orthorhombic Al2SrTe2Se2 (space group Cccm), temperature: 600 K by r²SCAN+rVV10 => median phonon MFP for thermal transport 4.4 nm, median group velocity of heat-carrying phonons 1.8 km/s, median lifetime of the phonons responsible for heat conduction 2.5 ps
monoclinic Sr3Ba3S2Se4 (space group C2) by HISS => bulk modulus K 45 GPa
triclinic BaPF7 (space group P-1), potassium dopant on a barium site (KBa), optimal growth conditions for forming the defect by r²SCAN with HSE06 band edges (remark: further charges may be stable) => defect formation energy with EF halfway between the VBM and CBM -1.07 eV
InSn3 (space group Immm) by r²SCAN => Im ε_inter at ħω = 3 eV 6.2, Im ε_inter at ħω = 5 eV 3.0